Computed values

B2 IrAl in Pm-3m by HSE => conventional cell volume 26.66 Å³, number of formula units Z 1